Crystal, Space group, Case, Method, Remark, Result
amorphous Sb7Se72Te21, -, -, r²SCAN+rVV10, -, mass density ρm 4.795 g/cm³; Young's modulus (Y) 14.853 GPa; avg. bond length 2.528 Å
Mo1 N3 Nb2, No. 139, -, DFT (PBEsol), -, mass per unit volume 8.692 g/cm³; mean distance to the closest neighbouring atom 2.144 Å; a-axis lattice constant 3.079 Å; lattice constant c 13.05 Å; average Mo-site bond length (6 nearest neighbors) 2.181 Å
Fe2 Ni1 O6 Si1, No. 147, -, r²SCAN+U, -, mass per unit volume 4.23 g/cm³; E_hull (compound itself excluded from the hull) 56 meV per atom
Au1 Fe1 Ni2, No. 2, -, r2SCAN meta-GGA, -, mass per unit volume 12.07 g/cm³; E_hull (compound itself excluded from the hull) 35 meV per atom; cohesive energy per atom 4.41 eV per atom; total DOS at the Fermi energy 0.52 per eV per atom
Cs3 Mo1 Nb3 Te8, No. 194, -, r²SCAN+rVV10, -, mass per unit volume 6.36 g/cm³; E_hull (compound itself excluded from the hull) 97 meV per atom; cohesive energy per atom 3.96 eV per atom
Cu1 Pd4, No. 139, -, r2SCAN meta-GGA, -, mass per unit volume 11.4 g/cm³
Mg3 O6 W1, No. 14, -, r²SCAN+U, -, mass per unit volume 5.91 g/cm³; E_hull (compound itself excluded from the hull) 122 meV per atom
Ga3 In1 O8 Zn2, No. 166, -, r2SCAN meta-GGA, -, mass per unit volume 6.339 g/cm³; mean distance to the closest neighbouring atom 2.000 Å; a-axis lattice constant 5.946 Å; lattice constant c 14.96 Å; average In-site bond length (6 nearest neighbors) 2.133 Å
Rb4Sr2Ta3NbO14, Amm2, -, r2SCAN meta-GGA, -, mass per unit volume 6.33 g/cm³; E_hull (compound itself excluded from the hull) 0 meV per atom; cohesive energy per atom 6.15 eV per atom
a-Ge₃₂Sb₁₅Te₅₃ (at.%), -, -, r²SCAN+rVV10, a learned potential made the glass, dens. 5.64 g/cm³
Ba3 O9 Ru2 Ta1, No. 194, -, r2SCAN meta-GGA, -, mass per unit volume 7.68 g/cm³
In4 Sb1 Te3, No. 139, -, r²SCAN+rVV10, -, mass per unit volume 6.89 g/cm³; E_hull (compound itself excluded from the hull) 42 meV per atom; cohesive energy per atom 2.95 eV per atom; total DOS at the Fermi energy 0.33 per eV per atom
O4 Pt1 V1, No. 109, -, r2SCAN meta-GGA, -, mass per unit volume 8.30 g/cm³; E_hull (compound itself excluded from the hull) 37 meV per atom; cohesive energy per atom 5.27 eV per atom
Al6 W1, No. 63, -, r2SCAN meta-GGA, -, mass per unit volume 4.90 g/cm³; E_hull (compound itself excluded from the hull) 125 meV per atom; cohesive energy per atom 4.25 eV per atom; total DOS at the Fermi energy 0.36 per eV per atom
Fe1 Ge2 Mn1, No. 12, -, r2SCAN meta-GGA, -, mass per unit volume 7.25 g/cm³; E_hull (compound itself excluded from the hull) 83 meV per atom; cohesive energy per atom 3.95 eV per atom; total DOS at the Fermi energy 0.40 per eV per atom
B2 Cr1 V1, No. 8, -, r2SCAN meta-GGA, -, mass per unit volume 6.019 g/cm³; mean distance to the closest neighbouring atom 1.976 Å; a-axis lattice constant 5.945 Å; b 11.71 Å; lattice constant c 4.219 Å; angle β between the conventional lattice vectors a and c 110.6 degrees
Cu63 V1, No. 225, spin-unpolarized, r2SCAN meta-GGA, -, mass per unit volume 9.16 g/cm³; cohesive energy per atom 3.89 eV per atom; total DOS at the Fermi energy 0.50 per eV per atom
Ba2 Ca3 O5, No. 166, -, r2SCAN meta-GGA, -, mass per unit volume 4.77 g/cm³; E_hull (compound itself excluded from the hull) 95 meV per atom; cohesive energy per atom 5.39 eV per atom
Bi2 Fe1 Sc3 Zr3, No. 189, -, r2SCAN meta-GGA, -, mass per unit volume 7.04 g/cm³
zirconyl oxalate, No. 2, -, r²SCAN+rVV10, -, mass per unit volume 3.26 g/cm³; E_hull (compound itself excluded from the hull) 133 meV per atom; cohesive energy per atom 6.53 eV per atom
a-Ge₅₀As₁₇Te₉Se₂₄ (at.%), -, -, r²SCAN+rVV10, a learned potential made the glass, dens. 4.98 g/cm³
Pt7IrO15F, P32, -, B3LYP, -, mass per unit volume 12.29 g/cm³; E_hull (compound itself excluded from the hull) 119 meV per atom
a-(PbO)₀.₄₂₄(ZrO₂)₀.₄(Al₂O₃)₀.₁₇₆, -, -, r²SCAN+rVV10, a learned potential made the glass, dens. 6.14 g/cm³
a-Hf₀.₅₃Y₀.₄₇O₁.₂₄N₀.₃₅, -, -, r²SCAN+rVV10, a learned potential made the glass, dens. 7.55 g/cm³